Computed values

| Compound | Symmetry | Theory | Volume of the conventional unit cell (Z = 1) [Å³] |
|---|---|---|---|
| yttrium gallium aluminum phosphide (YGa4AlP6) | P3m1, no. 156 | vdW-DF3-opt1 | 261.4 |